DFT-r2SCAN predicts that Pa3Tc2RuSn3 (space group P-62m) has an E_f of -0.43 eV atom⁻¹.
r2SCAN+rVV10 predicts that C6H8N2NiO4S (space group Cmcm) has an E_f of -0.51 eV atom⁻¹.
DFT-r2SCAN predicts that a randomly mixed alloy of CaxSr1−xSnO3 (x = 0.125) (space group Pnma) has an E_f of -2.48 eV atom⁻¹.
DFT-r2SCAN gives monoclinic CaCoSi2 (space group P2_1/m) an E_f of -0.53 eV atom⁻¹.
r2SCAN+rVV10 predicts that Ca3InAs3 (space group Pnma) has an E_f of -1.20 eV atom⁻¹.
TM gives trigonal Ge2Ir2LaMg (space group P-3m1) (remark: doubtful: it includes the strain energy of another functional's geometry) an E_f of -0.70 eV atom⁻¹.
DFT-r2SCAN predicts that Ag2Mo3OSe6 (space group P-62m) has an E_f of -0.29 eV atom⁻¹.
DFT-r2SCAN predicts that tetragonal Si7Tc4Ti4 (space group I4/mmm) has an E_f of -0.59 eV atom⁻¹.
PET-OMat-S (machine-learned potential) gives CaMgRh2Ge2 (space group P-3m1) an E_f of -0.67 eV atom⁻¹.
PET-OMAD-S (machine-learned potential) gives Y2PtAu (space group Fm-3m) an E_f of -1.02 eV atom⁻¹.
r2SCAN+U gives monoclinic Ba2MnO7Si2 (space group C2/c) an E_f of -3.13 eV atom⁻¹.
DFT-r2SCAN gives tetragonal Fe4Ge6La (space group I-42m) an E_f of -0.12 eV atom⁻¹.
DFT-r2SCAN predicts that tetragonal Cs3F7Ir (space group P4/mbm) has an E_f of -2.52 eV atom⁻¹.
r2SCAN+rVV10 predicts that monoclinic Br2I4TiTl2 (space group C2/m) has an E_f of -0.94 eV atom⁻¹.
r2SCAN+D3(BJ) gives monoclinic Hf2S5SeTi (space group Cm) an E_f of -1.73 eV atom⁻¹.
MACE-MPA-0 (machine-learned potential) predicts that BaSrGa4 (space group F-43m) has an E_f of -0.39 eV atom⁻¹.
DFT-r2SCAN predicts that AlB2-type B2Cr (space group P6/mmm) has an E_f of -0.35 eV atom⁻¹. When it is measured, the formation enthalpy is -130 kJ/mol (298 K).
DFT-r2SCAN predicts that monoclinic CoPZr (space group P2_1/m) has an E_f of -1.10 eV atom⁻¹.
DFT-r2SCAN gives orthorhombic BaO4Y2 (space group Cmcm) an E_f of -3.54 eV atom⁻¹.
BLYP gives chalcopyrite Sb2SnZn an E_f of -0.12 eV atom⁻¹.
r2SCAN+D4 predicts that orthorhombic S5Sb4Te (space group Pmc2_1) has an E_f of -0.26 eV atom⁻¹.
DFT-r2SCAN predicts that Sc2InC (space group R-3m) has an E_f of -0.72 eV atom⁻¹.
DFT-r2SCAN gives Ba2YSnO6 (space group Fm-3m) an E_f of -2.75 eV atom⁻¹.
DFT-r2SCAN gives Sc3GeSe2 (space group Immm) an E_f of -1.60 eV atom⁻¹.
DFT-HSE06 gives orthorhombic AlGaIr2O8 (space group Imm2) an E_f of -1.39 eV atom⁻¹.
DFT-r2SCAN predicts that orthorhombic AcCeN4V (space group Cmcm) has an E_f of -1.39 eV atom⁻¹.
DFT-HSE06 predicts that Ca3Mg3In2Ga (space group P-62m) has an E_f of -0.37 eV atom⁻¹.
DFT-r2SCAN gives orthorhombic Al6MgZn (space group Amm2) an E_f of 0.02 eV atom⁻¹.
DFT-PBEsol gives CsRb2K3TeS2Se3 (space group P1) an E_f of -0.91 eV atom⁻¹.
DFT-r2SCAN predicts that trigonal Ba2HfO9SrZr2 (space group P-3m1) has an E_f of -3.67 eV atom⁻¹.
DFT-r2SCAN gives orthorhombic Pt6Sc5Ti (space group Immm) an E_f of -1.22 eV atom⁻¹.
BEEF-vdW predicts that orthorhombic GdO3Rh (space group Pnma) has an E_f of -2.14 eV atom⁻¹.